orthorhombic MnSb4O6Cl2 (P2_12_12_1, #19) by r2SCAN+U -> average Mn Bader charge 1.56 e, average Sb Bader charge 1.95 e, average O Bader charge -1.31 e, average Cl Bader charge -0.75 e
Sr6TiO8 (Fm-3m), Ho on Sr's site, in the growth that favours it most by r2SCAN with HSE06 band edges (remark: further charges may be stable) -> energy of formation for net charge +1 with the electron chemical potential at the VBM -3.56 eV
tetragonal AlZn2CaSi (I-4m2, #119) by DFT-r2SCAN -> absorptive part ε_2 of the interband dielectric function averaged from 800 to 2500 nm 18
monoclinic CdNa4P2 (P2_1/m, #11) by G0W0@r2SCAN (with r2SCAN's spin-orbit coupling added) -> calculated G0W0+SOC direct band gap 1.14 eV, calculated offset of the smallest direct gap above the band gap in G0W0 with SOC 0.00 eV
orthorhombic FeSr2BaO5 (Immm, #71) by DFT-r2SCAN -> total magnetic moment per atom 0.00 μ_B/atom
tetragonal Hf3NdS6 (I4_1/amd, #141) by r2SCAN+rVV10 -> lowest plasma energy ħω_p over all polarisations 2.41 eV, ratio of the second-largest to the largest principal plasma energy 1, total solar absorptance of a smooth, flat surface 55 %, visible light transmittance of a film 10 nm thick 83 %, quasi-static Q_LSPR (−ε_1/ε_2) at 633 nm 0.00, 633 nm reflectivity 8 %
tetragonal Ga2MnS4 (P-42m, #111), evaluated at temperature T = 300 K by DFT-r2SCAN -> 100 × F_cubic/F_harmonic at classical thermal displacements 18, % of heat-carrying phonon scattering from 4ph processes 9, coherence contribution to lattice thermal conductivity in percent 1
orthorhombic AgRhLa (Pmma, #51) by DFT-r2SCAN -> 400–700 nm absorption cross section per volume of a sphere in water in the small-particle limit 17 μm²/μm³, 700–1350 nm absorption cross section per volume of a sphere in water in the small-particle limit 5.0 μm²/μm³
colquiriite-type AlSrLiF6, p-type conduction by r2SCAN + SOC (remark: The holes are so heavy that they may hop rather than move in bands, which the calculation assumes) -> S at carrier concentration 1e+18 cm⁻³ and T = 900 K 970 uV/K, S at carrier concentration 1e+19 cm⁻³ and T = 900 K 772 uV/K, S at carrier concentration 1e+20 cm⁻³ and T = 900 K 574 uV/K, S at carrier concentration 1e+21 cm⁻³ and T = 900 K 375 uV/K
Ca4IrIn (C2/c) by DFT-r2SCAN -> formation energy -0.43 eV atom⁻¹
tetragonal Ni3RuGe2 (P4mm, #99) by DFT-r2SCAN -> product of resistivity and electron mean free path along the c direction 18.32 10⁻¹⁶ Ω m²
Nb3Cr3N (Fd-3m) by DFT-r2SCAN -> formation energy -0.34 eV atom⁻¹
rhombohedral In7P2As5 (R3m, #160) by DFT-PBEsol -> frequency of the lowest Γ-point optical mode (negative values denote imaginary frequencies) 25.12 1/cm, average lattice thermal conductivity at 300 K 20.35 W/m·K, 300 K lattice thermal conductivity (LTC) transverse to the c axis 21.14 W/m·K, lattice thermal conductivity in the c direction at 300 K 18.79 W/m·K, average κ_L at 300 K (isotopically pure) 20.39 W/m·K
NbRhIrCu (F-43m), 193Ir Mössbauer spectrum by DFT-r2SCAN -> Ir Mössbauer isomer shift with respect to iridium metal 0.58 mm/s, quadrupole splitting ΔE_Q of Ir 0.00 mm/s
cubic PbMo3 (Pm-3n, #223) by DFT-PBEsol -> V/N 16.8 A^3/atom
tetragonal Au2PbCl8 (I422, #97) by r2SCAN+rVV10 -> lead electric field gradient (V_zz) 6.32 ×10²¹ V/m², η of the EFG at Pb 0.00, chlorine electric field gradient (V_zz) 27.6 ×10²¹ V/m², η of the EFG at Cl 0.29, abs(C_Q) for Cl 54.5 MHz, highest Cl NQR frequency 27.6 MHz
Mg3In4Sn (C2/m) by DFT-r2SCAN -> Fermi-level density of states g(E_F) in the presence of SOC 0.44 per eV per atom
monoclinic Zn2Ni4Zr3 (C2/m, #12) by MACE-MPA-0 (machine-learned potential) -> formation energy -0.37 eV atom⁻¹
hexagonal Sn6Ta6Y (P6/mmm, #191) by DFT-r2SCAN -> density of electronic states at ε_F 0.16 per eV per atom
monoclinic Ni3Co2Fe5 (C2/m, #12) by DFT-r2SCAN -> volume magnetization μ_0M 2.12 T, DOS spin polarization at E_F -55 %
rhombohedral GaCr (R-3m, #166) by DFT-r2SCAN -> maximum atomic magnetic moment μ_max 2.98 μ_B, volume magnetization μ_0M 0.03 T, abs(P(E_F)) 45 %
CuGa2Al6 (Immm) by DFT-r2SCAN -> interband ε_2 at 0.5 eV 31, interband ε_2 at 0.75 eV 20, interband ε_2 at 1 eV 12, interband ε_2 at 1.25 eV 15, interband ε_2 at 1.5 eV 25, interband ε_2 at 2 eV 38
orthorhombic SnMoSb (Fddd, #70) by DFT-r2SCAN -> formation energy 0.11 eV atom⁻¹
amorphous lanthanum hafnium oxide (La0.92Hf0.08O1.54) by r2SCAN+rVV10 (remark: a learned potential made the glass) -> c_v (harmonic, 500 K) 0.358 J g⁻¹ K⁻¹, c_v (harmonic, 600 K) 0.364 J g⁻¹ K⁻¹
SrTh(CN2)3 (R3) by r2SCAN shifted to the HSE06 gap -> photon energy at which the direct absorption coefficient reaches 1 μm⁻¹ 5.01 eV, calculated blueshift of the absorption onset from the bandgap 0.26 eV, photon energy at which the direct absorption coefficient reaches 10 μm⁻¹ 5.25 eV, direct optical absorption coefficient α at λ = 589 nm 0.00 per μm, ideal PCE at 0.5 μm absorber thickness (direct transitions only) 0.0 %
CuSc5S4 (C2/m) by DFT-r2SCAN -> minimum copper–scandium bond distance d_min 2.57 Å, minimum scandium–sulfur bond distance d_min 2.60 Å
tetragonal Pd5HfSi (P4/mmm, #123) by DFT-r2SCAN -> root-mean-square displacement of Hf along one axis at 298 K 0.067 Å, root-mean-square displacement of Pd along one axis at 298 K 0.067 Å, root-mean-square displacement of Si along one axis at 298 K 0.070 Å
tetragonal AlCu (I4_1/amd, #141) by DFT-r2SCAN -> shear modulus 27.6 GPa, Young's modulus 77.1 GPa, ν 0.40, calculated density 5.70 g/cm³, hydrostatic bulk modulus 127 GPa, universal elastic anisotropy index 1.4; vs experimental value: AlCu (body-centred orthorhombic): Young's modulus = 138 GPa; AlCu (body-centered orthorhombic): density = 5.13 g/cm³
trigonal Rh3MgY2 (P-3m1, #164) by DFT-r2SCAN -> 4d-projected electron count per Y site in the occupied bands 2.1, yttrium 4d band centre (filled states only, Fermi level at zero) -2.54 eV, 4d-projected electron count per Rh site in the occupied bands 8.5, rhodium 4d band centre (filled states only, Fermi level at zero) -2.21 eV
CaIr4Ga6 (I-42m), 193Ir Mössbauer spectrum by DFT-r2SCAN -> Ir Mössbauer isomer shift with respect to iridium metal 0.16 mm/s
C14H20Br3IN2 (C2/c) by r2SCAN+rVV10 -> 5p-projected electron count per I site in the occupied bands 4.8, centre of gravity of the occupied I 5p states with respect to the top of the valence band -1.37 eV, 4p-projected electron count per Br site in the occupied bands 5.5, centre of gravity of the occupied Br 4p states with respect to the top of the valence band -0.98 eV
Nb3Te (100) on top of Ca4Sb2O (001) by r2SCAN+rVV10 (remark: this method failed a lab check: work of separation) -> work of separation W_sep 1.37 J/m2